{"formula": "tungsten digermanide (WGe2)", "sg": "#139", "xc": "PBEsol", "standard entropy at 298.15 K [J/(mol K)]": 93.60}